[the study of adsorption in HSE06+D4 (starting from r2SCAN+rVV10's structures)] zirconium trisulphide (ZrS3) (P21/m), (001) facet: CO adsorption energy (HSE06+D4) = -0.12 eV
[the study of adsorption in HSE06+D4 (starting from r2SCAN+rVV10's structures)] La2ZrSe5 (lanthanum zirconium selenide) (Pnma), (001) facet: CO adsorption energy (HSE06+D4) = -0.64 eV